| crystal | symmetry | functional | remark | result |
|---|---|---|---|---|
| Rb3PaSe4 | Cmmm, orthorhombic | r²SCAN+rVV10 | - | magnetic moment 0.00 μB/formula unit |
| Co4Be17Al3 | P-4m2, tetragonal | r²SCAN | - | net magnetic moment 0.00 μB/formula unit |
| SrRuO3 | Imma | HSE | - | total spin moment 2.0 μB per formula unit |
| SrFe2HfO6 | R32, rhombohedral | GGA-PBEsol | another spin order may be lower | magnetic moment per formula unit 5.91 μB |
| MgMnCl4 | P2/m, monoclinic | r²SCAN+rVV10 | other calculations of this phase find no net moment | total magnetic moment per formula unit 5.00 μB |
| Mg2Ag | Pnma, orthorhombic | GGA-PBE | - | total magnetic moment 0.00 μB per formula unit |
| Ta2V2AuC3 | P63/mmc, hexagonal | r²SCAN | the magnetic order is undecided | net magnetic moment 0.00 μB per formula unit |
| PbFe2ZrO6 | R3 | HSE03 | - | net moment per formula unit 0.00 μB |
| BaMn8O16 | P2/c, monoclinic | r²SCAN+U | - | total spin moment per formula unit 0.00 μB |
| BaCaSmAgO5 | Pmc21, orthorhombic | r²SCAN | 4f moments left out | magnetic moment per formula unit 0.00 μB |
| Ni5Ir | Cm, monoclinic | r²SCAN | - | magnetic moment per formula unit 4.24 μB |
| CsGeH3 | Cm, monoclinic | r²SCAN | - | total spin moment per formula unit 0.00 μB |
| FeCo2Ni5 | Pm, monoclinic | vdW-DF-cx | another spin order may be lower | magnetic moment per formula unit 8.87 μB |
| Sr4Be2Sb2S3 | P-3m1 | r²SCAN+rVV10 | - | magnetic moment 0.00 μB/formula unit |
| Sr3MgIrO6 | R-3c | r²SCAN | - | net moment per formula unit 1.00 μB |
| spinel Y2CdTe4 | - | r²SCAN | - | magnetic moment 0.00 μB per formula unit |
| Cu3Co2Se4 | P-42m, tetragonal | r²SCAN | - | net moment 0.96 μB/formula unit |
| RbTlO2 | R-3m, rhombohedral | r²SCAN | - | total spin moment per formula unit 0.00 μB |
| Cs2SnI4Cl2 | C2/m, monoclinic | r²SCAN | - | total spin moment 0.00 μB/formula unit |
| BaRh3Ge2 | Imma, orthorhombic | r²SCAN | - | magnetic moment 0.00 μB/formula unit |
| Ta2RuSi | P42/n, tetragonal | r²SCAN | - | magnetic moment 0.00 μB per formula unit |
| Cu3Co3WO8 | R-3m, rhombohedral | PBE+U | another spin order may be lower | total spin moment per formula unit 8.00 μB |
| TaNb2W2 | Cmcm, orthorhombic | r²SCAN | - | total spin moment 0.00 μB per formula unit |
| CrBr2 | C2/m, monoclinic | PBE+D3(BJ) | not the ground state | total magnetic moment 4.00 μB/formula unit |